Crystal; Symmetry; Theory; Volume of the unit cell (hexagonal axes) [Å³]; Number of formula units Z
Ba2GaAl; R3m; r²SCAN; 487.7; 3